First-principles data

## tetragonal RbBr3 in I4/mcm
r²SCAN results
unit-cell volume (Z = 4): 605.9 Å³

## calcite (CaCO3)
PET-OMAD-S (machine-learned potential) results
unit-cell volume (hexagonal axes): 364.4 Å³
number of atoms in the cell: 30
volume per atom: 12.15 Å³